[r²SCAN] RbMn2Cl2F5 in I4/mmm: volume of the unit cell (Z = 2) = 353.2 Å³
[r²SCAN] ErIn2Ga4 in #65: cell volume V = 595.8 Å³, number of formula units Z = 4
[PET-OMat-S (machine-learned potential)] LiYbTe2 in #74: volume of the conventional unit cell = 890.3 Å³, number of atoms in the cell = 32
[r2SCAN+D3(BJ)] Lu2CCl2 in #12: volume of the conventional unit cell (10 atoms) = 199.8 Å³
[TPSS] Na2Hg2AsP in #115: unit cell volume = 141.4 Å³, number of formula units Z = 1, volume per atom = 23.57 Å³
[r2SCAN+rVV10] Zn(NH3)CN2 in P212121: volume of the conventional unit cell (Z = 4) = 331.8 Å³
[GGA-PBEsol] Mn2RuC6As6 in #162 (remark: not the ground state): unit cell volume (Z = 1) = 297.3 Å³, volume per atom = 19.82 Å³
[EAM (force field)] Pd2CuAl3 in P-3m1: cell volume (Z = 1) = 92.97 Å³
[r2SCAN+rVV10] NaInS2 in R-3m: unit cell volume (hexagonal axes) = 247.9 Å³, number of formula units Z = 3
[PET-OMat-S (machine-learned potential)] HfSn5N8 in #82: unit cell volume = 436.4 Å³, number of formula units Z = 2, volume per atom = 15.59 Å³
[r2SCAN-L] AgAsSe2 in #166: volume of the unit cell (hexagonal axes) = 261.4 Å³, number of atoms in the cell = 12
[GGA-PBEsol] WNi3Pt3Cu5 in Cm: cell volume V (24 atoms) = 299.1 Å³, volume per atom = 12.46 Å³
[PET-OMat-S (machine-learned potential)] ordered Ba0.2Ca0.8 in #87: unit cell volume = 460.1 Å³, number of atoms in the cell = 10, volume per atom = 46.01 Å³
[r²SCAN] Sr2Mg5Al5 in #47: unit cell volume (Z = 1) = 281.6 Å³
[HISS+SOC] Ba3SnO in #74: cell volume V (Z = 4) = 648.3 Å³, volume per atom = 32.41 Å³
[r2SCAN+D3(BJ)] In2PbGeTe2 in #8: volume of the conventional unit cell = 414.6 Å³, number of formula units Z = 2, volume per atom = 34.55 Å³